Computed values

Crystal; Symmetry; Method; Remark; Result
Bi₂P₂S₃; R3̄m, No. 166; optB86b-vdW; -; total magnetic moment 0.00 μB per formula unit
CeMn₃B₂; P6/mmm, No. 191; r²SCAN; "doubtful; another spin order may be lower"; magnetic moment per formula unit 6.02 μB
TiPd₃Si₃; P6̄2m, No. 189; r²SCAN; the magnetic order is undecided; total spin moment 0.33 μB/formula unit
MnGa2O4; P4122; r2SCAN+U; -; net magnetic moment 0.00 μB per formula unit
CaBi₃; Fm3̄m, No. 225; r²SCAN; -; total magnetic moment per formula unit 0.00 Bohr magnetons
CaGaGe; P6₃/mmc, No. 194; GGA-PBEsol; -; total magnetic moment per formula unit 0.00 μB
(PCl4)(ICl2); P-421m; r2SCAN+D4; -; magnetic moment 0.00 μB/formula unit
Y₂₃Ir₂₀; R3̄m, No. 166; r²SCAN; -; net magnetic moment 0.00 μB per formula unit
Ru₆GeSn; R3̄m, No. 166; LAK; another spin order may be lower; net magnetic moment 3.86 μB per formula unit
BaLa2O2F4; I4/mmm; r2SCAN+rVV10; -; total spin moment per formula unit 0.00 μB
Co₂PtFe₄; I4mm, No. 107; HSE; another spin order may be lower; magnetic moment 16.19 μB/formula unit
Cu2SiH2S4; C2; HSEsol; -; total spin moment 0.00 μB/formula unit
Ti₂PtB₃; P3̄m1, No. 164; r²SCAN; -; magnetic moment 0.00 μB/formula unit
Cr₃Al₄; I4/mmm, No. 139; r²SCAN; -; total magnetic moment 0.00 μB per formula unit
Li2UN2; P-3m1; r2SCAN+D4; the magnetic order is undecided; magnetic moment 0.00 μB per formula unit
CoNi; P4/nmm, No. 129; SCAN; -; magnetic moment 2.53 μB/formula unit
CoFeO3; R3c; r2SCAN+U; -; net moment 0.00 μB/formula unit
MnIn₂Ga₈HfF₃₆; C2, No. 5; r²SCAN; the magnetic order is undecided; total spin moment per formula unit 5.00 μB
BaSrCrBiSe₆; F4̄3m, No. 216; LDA+U; another spin order may be lower; net magnetic moment 3.03 μB per formula unit
K2Nb2WO9; Cm; r²SCAN; -; net moment per formula unit 0.00 μB
Nb₂ON₂F; I4/mmm, No. 139; r²SCAN; -; magnetic moment 0.00 μB per formula unit
MoCo₂Zn₂; Cmmm, No. 65; r²SCAN; -; total magnetic moment per formula unit 0.00 Bohr magnetons
SnIr2O6; Pmn21; r2SCAN+rVV10; the magnetic order is undecided; total spin moment 0.00 μB/formula unit
MnIrCoGe; F4̄3m, No. 216; r2SCAN-L; -; total magnetic moment 5.00 μB/formula unit
LaRuP; I4₁md, No. 109; r²SCAN; -; net magnetic moment 0.00 μB/formula unit
wurtzite aluminium nitride; -; r2SCAN+rVV10; -; magnetic moment per formula unit 0.00 μB
Mn3RuC; P-4m2; r²SCAN; -; magnetic moment 0.00 μB/formula unit
SiO(SO4); I212121; r²SCAN; -; net magnetic moment 0.00 μB per formula unit
AgHg2GaSe2S2; Cm; HSEsol; -; total spin moment 0.00 μB per formula unit
Al₃BC₃; P6₃cm, No. 185; r²SCAN; -; total magnetic moment 0.00 μB per formula unit
Li2Pd; P6/mmm; GGA-PBE; -; total magnetic moment 0.00 μB per formula unit
Ti₄FeP; I422, No. 97; r²SCAN; -; net magnetic moment 0.00 μB per formula unit